{"formula": "Ba3Th2ZrAs6", "sg": "C2/m", "xc": "r2SCAN+rVV10 shifted to the HSE06 gap", "refractive index at 589 nm at 30° to the c axis": 2.93, "n(589 nm) at 11° from the a axis": 3.45, "index of refraction along b at a wavelength of 589 nm": 3.57}
{"formula": "tetragonal LaYTi intermetallic", "sg": "P4/nmm, #129", "xc": "r²SCAN", "local magnetic moment on La [μ_B]": 0.06, "local magnetic moment on Y [μ_B]": -0.22, "local magnetic moment on Ti [μ_B]": 0.84}